Computed values

When Cu2CaBS4 in I-42m is calculated with r²SCAN, the states at the Fermi level is 0.48 per eV per atom.
When V2CrPd6 in Fmmm is calculated with r²SCAN, the states at the Fermi level is 0.67 per eV per atom.
We ran r2SCAN+U on Mn2AgCl6 in P-31m and found that its states at the Fermi level is 0.50 per eV per atom.
We ran r²SCAN on Al2Rh4La3 in C2/m and found that its states at the Fermi level is 0.53 per eV per atom.